DFT results

Formula & Symmetry & Functional & Result \\
\hline
MnFeGa2 & Pmmm, no. 47 & DFT (r2SCAN) & convex hull distance ΔE_hull 12 meV atom⁻¹; cohesive energy Ec 3.56 eV per atom; D(EF) 0.28 per eV per atom; bare linear specific-heat coefficient γb 2.60 mJ/(mol K²); theoretical density 7.72 g cm⁻³ \\
ZrIrPdAl & F-43m, no. 216 & DFT (r2SCAN) & convex hull distance ΔE_hull 63 meV atom⁻¹; cohesive energy Ec 6.03 eV per atom; D(EF) 0.50 per eV per atom; bare linear specific-heat coefficient γb 4.72 mJ/(mol K²); theoretical density 10.69 g cm⁻³; E_form (SOC) -0.895 eV per atom \\
Ti2NbRu3 & P4/mmm, no. 123 & DFT (r2SCAN) & convex hull distance ΔE_hull 16 meV atom⁻¹; cohesive energy Ec 6.43 eV per atom; D(EF) 0.48 per eV per atom; bare linear specific-heat coefficient γb 6.78 mJ/(mol K²); theoretical density 9.17 g cm⁻³ \\
Sc5Ni4Zn & P4/mmm & DFT (r2SCAN) & convex hull distance ΔE_hull 5 meV atom⁻¹; cohesive energy Ec 4.47 eV per atom; D(EF) 0.73 per eV per atom; bare linear specific-heat coefficient γb 17.2 mJ/(mol K²); theoretical density 5.40 g cm⁻³ \\
Zr3InN & Cmcm, no. 63 & DFT (r2SCAN) & convex hull distance ΔE_hull 0.0 meV atom⁻¹; cohesive energy Ec 5.91 eV per atom; D(EF) 0.48 per eV per atom; bare linear specific-heat coefficient γb 5.65 mJ/(mol K²); theoretical density 7.21 g cm⁻³ \\
Zr5S4 & I4/m & DFT (r2SCAN) & convex hull distance ΔE_hull 210 meV atom⁻¹; cohesive energy Ec 5.92 eV per atom; D(EF) 0.71 per eV per atom; bare linear specific-heat coefficient γb 15.03 mJ/(mol K²); theoretical density 5.24 g cm⁻³ \\
CeW2Si2C & P4/mmm & DFT (r2SCAN) & convex hull distance ΔE_hull 0.0 meV atom⁻¹; cohesive energy Ec 6.59 eV per atom; D(EF) 0.42 per eV per atom; bare linear specific-heat coefficient γb 5.88 mJ/(mol K²); theoretical density 10.02 g cm⁻³; E_form (SOC) -0.437 eV per atom \\
CuAgAuIn & F-43m, no. 216 & DFT (r2SCAN) & convex hull distance ΔE_hull 108 meV atom⁻¹; cohesive energy Ec 3.18 eV per atom; D(EF) 0.26 per eV per atom; bare linear specific-heat coefficient γb 2.44 mJ/(mol K²); theoretical density 11.77 g cm⁻³; E_form (SOC) -0.042 eV per atom \\
Fe2Pd2Pt & Immm & DFT (r2SCAN) & convex hull distance ΔE_hull 13 meV atom⁻¹; cohesive energy Ec 4.86 eV per atom; D(EF) 0.62 per eV per atom; bare linear specific-heat coefficient γb 7.35 mJ/(mol K²); theoretical density 12.25 g cm⁻³; E_form (SOC) -0.213 eV per atom \\
ScZrAgIn & F-43m & DFT (r2SCAN) & convex hull distance ΔE_hull 85 meV atom⁻¹; cohesive energy Ec 4.04 eV per atom; D(EF) 0.44 per eV per atom; bare linear specific-heat coefficient γb 4.20 mJ/(mol K²); theoretical density 7.00 g cm⁻³ \\
Ca2Pd3Sn5 & Cmc21, no. 36 & DFT (r2SCAN) & convex hull distance ΔE_hull 0.0 meV atom⁻¹; cohesive energy Ec 3.94 eV per atom; D(EF) 0.29 per eV per atom; bare linear specific-heat coefficient γb 6.9 mJ/(mol K²); theoretical density 7.42 g cm⁻³; E_form (SOC) -0.657 eV per atom \\
Sc5Rh6Cu & Immm, no. 71 & DFT (r2SCAN) & convex hull distance ΔE_hull 0.0 meV atom⁻¹; cohesive energy Ec 5.64 eV per atom; D(EF) 0.30 per eV per atom; bare linear specific-heat coefficient γb 8.6 mJ/(mol K²); theoretical density 7.94 g cm⁻³ \\
Ca4ZnGa & P4/mmm & DFT (r2SCAN) & convex hull distance ΔE_hull 33 meV atom⁻¹; cohesive energy Ec 2.37 eV per atom; D(EF) 0.70 per eV per atom; bare linear specific-heat coefficient γb 9.90 mJ/(mol K²); theoretical density 2.71 g cm⁻³ \\
Ti3Ta2Nb7 & Immm, no. 71 & DFT (r2SCAN) & convex hull distance ΔE_hull 43 meV atom⁻¹; cohesive energy Ec 6.21 eV per atom; D(EF) 1.47 per eV per atom; bare linear specific-heat coefficient γb 41.6 mJ/(mol K²); theoretical density 9.00 g cm⁻³; E_form (SOC) 0.038 eV per atom \\
Y10In3Sn3 & P-62m, no. 189 & DFT (r2SCAN) & convex hull distance ΔE_hull 0.0 meV atom⁻¹; cohesive energy Ec 4.35 eV per atom; D(EF) 0.42 per eV per atom; bare linear specific-heat coefficient γb 15.7 mJ/(mol K²); theoretical density 5.66 g cm⁻³; E_form (SOC) -0.714 eV per atom \\
ErCdGa & P-62m, no. 189 & DFT (r2SCAN) & convex hull distance ΔE_hull 0.0 meV atom⁻¹; D(EF) 0.12 per eV per atom; bare linear specific-heat coefficient γb 0.84 mJ/(mol K²); theoretical density 9.05 g cm⁻³ \\
Y2In3 & Fdd2, no. 43 & DFT (r2SCAN) & convex hull distance ΔE_hull 19 meV atom⁻¹; cohesive energy Ec 3.69 eV per atom; D(EF) 0.67 per eV per atom; bare linear specific-heat coefficient γb 7.90 mJ/(mol K²); theoretical density 6.63 g cm⁻³ \\
Ti2AlSb3 & P-4m2 & DFT (r2SCAN) & convex hull distance ΔE_hull 57 meV atom⁻¹; cohesive energy Ec 3.84 eV per atom; D(EF) 0.43 per eV per atom; bare linear specific-heat coefficient γb 6.18 mJ/(mol K²); theoretical density 6.64 g cm⁻³; E_form (SOC) -0.410 eV per atom \\
Sr5Cu2Ga & I4/mcm & DFT (r2SCAN) & convex hull distance ΔE_hull 40 meV atom⁻¹; cohesive energy Ec 2.58 eV per atom; D(EF) 0.65 per eV per atom; bare linear specific-heat coefficient γb 12.32 mJ/(mol K²); theoretical density 3.94 g cm⁻³ \\
Pr10C4Br15 & P-1, no. 2 & r2SCAN+rVV10 & convex hull distance ΔE_hull 0.0 meV atom⁻¹; D(EF) 0.12 per eV per atom; bare linear specific-heat coefficient γb 7.8 mJ/(mol K²); theoretical density 5.15 g cm⁻³ \\
Y2IrPdGa4 & Amm2, no. 38 & DFT (r2SCAN) & convex hull distance ΔE_hull 9 meV atom⁻¹; cohesive energy Ec 4.70 eV per atom; D(EF) 0.48 per eV per atom; bare linear specific-heat coefficient γb 9.04 mJ/(mol K²); theoretical density 8.59 g cm⁻³; E_form (SOC) -0.843 eV per atom \\
La2Cu3In5 & Ibam, no. 72 & DFT (r2SCAN) & convex hull distance ΔE_hull 13 meV atom⁻¹; cohesive energy Ec 3.59 eV per atom; D(EF) 0.42 per eV per atom; bare linear specific-heat coefficient γb 9.9 mJ/(mol K²); theoretical density 7.63 g cm⁻³ \\
Zr4Pt2O & I4/mmm, no. 139 & DFT (r2SCAN) & convex hull distance ΔE_hull 87 meV atom⁻¹; cohesive energy Ec 6.74 eV per atom; D(EF) 0.37 per eV per atom; bare linear specific-heat coefficient γb 6.16 mJ/(mol K²); theoretical density 9.84 g cm⁻³; E_form (SOC) -1.462 eV per atom \\
YbCdGe & P-62m, no. 189 & DFT (r2SCAN) & convex hull distance ΔE_hull 0.0 meV atom⁻¹; cohesive energy Ec 2.93 eV per atom; D(EF) 0.15 per eV per atom; bare linear specific-heat coefficient γb 1.08 mJ/(mol K²); theoretical density 8.91 g cm⁻³; E_form (SOC) -0.599 eV per atom \\